Calculated properties

We ran DFT-PBEsol on inverse perovskite LiBaF3 and found that its unit-cell volume is 62.56 Å³, its number of formula units Z is 1 and its volume per atom is 12.51 Å³.
We ran hybrid DFT (HSE06) on TaCu2Al (Cmmm, no. 65) and found that its cell volume V is 111.8 Å³ and its number of formula units Z is 2.